First-principles data

ZnIrScY (space group No. 216) was studied in GGA-PBEsol, where its cell volume V equals 299.1 Å³, its number of atoms in the cell equals 16 and its volume per atom equals 18.70 Å³. Cu6Ba3SiGe2 (space group No. 15) was studied in r²SCAN, where its cell volume V (Z = 4) equals 1045 Å³. KC3O4N3 (space group C2/m) was studied in r²SCAN, where its cell volume V (44 atoms) equals 554.0 Å³. PbCN2 (space group No. 62) was studied in rev-vdW-DF2, where its cell volume V (16 atoms) equals 253.3 Å³. Within PET-OMAD-S (machine-learned potential), Ga2S2Se (space group No. 109) is found to have a cell volume V (20 atoms) of 489.5 Å³. Mg2LuSbO6 (space group R3) was studied in HSE, where its cell volume V (hexagonal axes) equals 345.0 Å³, its number of formula units Z equals 3 and its volume per atom equals 11.50 Å³. AlYCl6 (space group No. 5) was studied in PET-OMAD-S+D3(BJ) (machine-learned potential), where its cell volume V (Z = 2) equals 393.1 Å³. Co2UB2 (space group No. 139) was studied in r²SCAN, where its cell volume V (10 atoms) equals 115.1 Å³ and its volume per atom equals 11.51 Å³. zinc-blende MnSe (space group F-43m) was studied in r²SCAN, where its cell volume V equals 199.2 Å³ and its number of formula units Z equals 4. Within GGA-PBE, fluorite-type Ga2Pt is found to have a cell volume V (Z = 4) of 217.0 Å³. Within r²SCAN, ordered RbCl0.5I0.5 (space group No. 166) is found to have a cell volume V (hexagonal axes) of 514.1 Å³, a number of atoms in the cell of 12 and a volume per atom of 42.84 Å³. CsCN (space group No. 160) was studied in GGA-PBE, where its cell volume V (hexagonal axes, 9 atoms) equals 241.8 Å³. Within r2SCAN+D3(BJ)-ATM, ordered Si0.5Ge2.5N4 (space group No. 9) is found to have a cell volume V of 669.3 Å³, a number of atoms in the cell of 56 and a volume per atom of 11.95 Å³. ordered InTe0.5S0.5 (space group No. 160) was studied in optB86b-vdW, where its cell volume V (hexagonal axes, 12 atoms) equals 370.8 Å³. Within r²SCAN, ZnMgNI (space group No. 160) is found to have a cell volume V (hexagonal axes, 12 atoms) of 205.2 Å³ and a volume per atom of 17.10 Å³. TiCrLiO4 (space group No. 95) was studied in r2SCAN+U, where its cell volume V equals 287.8 Å³ and its number of formula units Z equals 4. Within r²SCAN, Sn5La4Si2 (space group No. 10) is found to have a cell volume V (Z = 1) of 309.0 Å³ and a volume per atom of 28.09 Å³. Within GGA-PBEsol, MgBaLi3 (space group No. 8) is found to have a cell volume V of 852.9 Å³ and a number of atoms in the cell of 30. Within GGA-PBEsol, Ga3BP4 (space group No. 115) is found to have a cell volume V (Z = 1) of 141.8 Å³. PdMnAc2O6 (space group No. 14) was studied in r2SCAN+U, where its cell volume V (Z = 2) equals 262.8 Å³. V2Se3 (space group No. 8) was studied in r²SCAN, where its cell volume V (20 atoms) equals 379.5 Å³. Within PET-MAD-S 1.6 (machine-learned potential), CsKGe2F6 (space group Pm) is found to have a cell volume V of 199.8 Å³, a number of atoms in the cell of 10 and a volume per atom of 19.98 Å³. TiGeO4 (space group I-4m2) was studied in DFT-LDA, where its cell volume V equals 129.9 Å³ and its number of atoms in the cell equals 12. Within r²SCAN, V15WFe32Al16 (space group Im-3m) is found to have a cell volume V (128 atoms) of 1455 Å³. Ag2HgSnTeSe3 (space group Cm) was studied in r2SCAN+rVV10, where its cell volume V (Z = 2) equals 462.7 Å³. N (space group C2/m) was studied in HSE06+D3 (remark: doubtful: two programs disagree under rev-vdW-DF2), where its cell volume V equals 85.25 Å³, its number of atoms in the cell equals 4 and its volume per atom equals 21.31 Å³. SiGe3C4 (space group No. 6) was studied in GGA-PBEsol, where its cell volume V equals 117.2 Å³ and its number of formula units Z equals 1. HSe (space group P41212) was studied in SevenNet-l3i5+D3(BJ) (machine-learned potential), where its cell volume V equals 256.1 Å³ and its number of atoms in the cell equals 16. beta-K2SO4-type Ba2SiO4 was studied in DFT-LDA, where its cell volume V equals 422.0 Å³ and its number of formula units Z equals 4. AlInSb2 (space group No. 115) was studied in GGA-PBEsol, where its cell volume V equals 127.3 Å³ and its number of formula units Z equals 1. Within GGA-PBEsol, rutile MnF2 is found to have a cell volume V (Z = 2) of 78.37 Å³. Within DFT-LDA, α-PbO2-type SnO2 (space group Pbcn) (remark: doubtful) is found to have a cell volume V (12 atoms) of 140.2 Å³.